Computed values

crystal  space group  functional  result
Ca2TcN3  C2/c, no. 15  r2SCAN  magnetic moment 0.00 Bohr magnetons per atom
RbTl(SO4)2  R32  HSE06  calculated direct band gap 3.91 eV; calculated energy gap including spin-orbit interaction 3.90 eV; calculated E_g^dir (with SOC) 3.92 eV
NiRh4ZnAl2  P4/mmm, no. 123  r2SCAN  lightness in the CIE L*a*b* color space 81; CIELAB a* (+ red, − green) 0.00; b* value 3; CIE 1976 a,b chroma 3
Ca3IrO6  R-3  r2SCAN  K/G 2.43; longitudinal sound velocity 6.03 km s⁻¹; transverse elastic wave velocity v_t 3.11 km s⁻¹; average acoustic velocity 3.48 km s⁻¹; Debye temperature (Θ_D) 432 K; minimal lattice thermal conductivity (k_min) 1.2 W/m-K